First-principles data

Task: estimate the r2SCAN meta-GGA result for PbHgO2 (#15).
Answer: magnetic moment 0.00 μB/formula unit

Q: What does r2SCAN meta-GGA give for pseudobrookite-type Sc2TiO5?
A: The total magnetization is 0.00 μB per formula unit.

Q: What does r2SCAN meta-GGA give for VFe2Si (#216) (remark: doubtful; another spin order may be lower)?
A: The magnetic moment per formula unit is 2.58 μB.

Task: estimate the r2SCAN meta-GGA result for TaRe3N6 (#193).
Answer: total magnetic moment per formula unit 0.00 μB

Q: What does r2SCAN meta-GGA give for NbV2Al (Fm-3m)?
A: The net magnetisation per formula unit is 0.00 μ_B.

Q: What does SCAN+rVV10 give for CoNi5Ga2 (#139) (remark: another spin order may be lower)?
A: The total spin moment is 3.13 μB/formula unit.

Q: What does LDA+U give for NiPbF6 (#148) (remark: other calculations of this phase find no net moment)?
A: The total spin moment is 2.0 μB per formula unit.

Q: What does HSE06+D3(BJ) give for V2ReS4Se2 (#156) (remark: another spin order may be lower)?
A: The magnetic moment is 3.00 μB per formula unit.

Task: estimate the DFT (PBEsol) result for NbMnAs (#189) (remark: not the ground state).
Answer: magnetic moment 1.40 μB per formula unit

Task: estimate the r2SCAN meta-GGA result for Ti2Mo2MnAlSi2 (#87).
Answer: magnetic moment 0.00 μB per formula unit

Task: estimate the r2SCAN meta-GGA result for HfMnGe (#189).
Answer: total magnetic moment 2.81 μB per formula unit

Q: What does DFT (PBEsol) give for HfCoNiSi2 (I-4m2)?
A: The net moment per formula unit is 0.26 μB.

Q: What does r²SCAN+SOC give for CdCl2-type cobalt chloride (remark: other calculations of this phase find no net moment)?
A: The total magnetization is 3.00 μB per formula unit.

Q: What does r²SCAN+U give for CaCu3Fe2Sb2O12 (Pn-3)?
A: The net moment is 7.0 μB/formula unit.

Task: estimate the r²SCAN+rVV10 result for Mg3CdTe4 (#115).
Answer: magnetic moment per formula unit 0.00 μB

Task: estimate the r²SCAN+rVV10 result for Na6BiSb (P4/nmm).
Answer: net magnetisation per formula unit 0.00 μ_B

Q: What does r²SCAN+U give for CuFe7Zr8F48 (#12) (remark: the magnetic order is undecided)?
A: The total magnetic moment is 3.09 μB per formula unit.

Q: What does r2SCAN meta-GGA give for La3Ni2Si2 (#71)?
A: The net moment per formula unit is 0.00 μB.

Task: estimate the WC result for TiFeNiGa (F-43m) (remark: not the ground state; doubtful).
Answer: magnetic moment 0.88 μB/formula unit

Task: estimate the r2SCAN meta-GGA result for RhCdPb (Pnma).
Answer: total spin moment 0.00 μB/formula unit

Task: estimate the r²SCAN+rVV10 result for RbV5Te8 (#12).
Answer: magnetic moment 10.02 μB/formula unit

Task: estimate the r2SCAN meta-GGA result for PtTi14As7Te14 (R-3).
Answer: total spin moment 0.00 μB per formula unit

Q: What does r2SCAN meta-GGA give for Mo2B2O9 (#5)?
A: The net moment per formula unit is 0.00 μB.

Q: What does r2SCAN meta-GGA give for KNdTi2O6 (P4/mmm) (remark: 4f moments left out)?
A: The net magnetic moment is 0.00 μB/formula unit.

Task: estimate the r²SCAN+U result for V2O5 (vanadium pentoxide) (#80).
Answer: magnetic moment 0.00 μB/formula unit

Task: estimate the r2SCAN meta-GGA result for Ag2Co3TaO8 (#12) (remark: another spin order may be lower).
Answer: total magnetic moment 3.11 μB per formula unit

Task: estimate the r2SCAN meta-GGA result for α-Sr2VO4 (#139) (remark: the magnetic order is undecided).
Answer: magnetic moment 1.00 μB per formula unit

Task: estimate the r2SCAN meta-GGA result for LaFe2CoC (P4/mmm) (remark: doubtful: two programs disagree under PBEsol; another spin order may be lower).
Answer: total spin moment 6.03 μB per formula unit

Task: estimate the r2SCAN meta-GGA result for CaIn4Pb5 (#65).
Answer: magnetic moment 0.00 μB per formula unit

Task: estimate the revTPSS result for CrCl2 (chromium(II) chloride) (#58) (remark: in its own antiferromagnetic order).
Answer: total spin moment 0.00 μB per formula unit

Task: estimate the DFT (PBEsol) result for MnCoAs4 (#10) (remark: another spin order may be lower).
Answer: magnetic moment per formula unit 0.83 μB

Q: What does HSE06 hybrid DFT give for Hg2Ge2O5 (C2/m)?
A: The total spin moment is 0.00 μB per formula unit.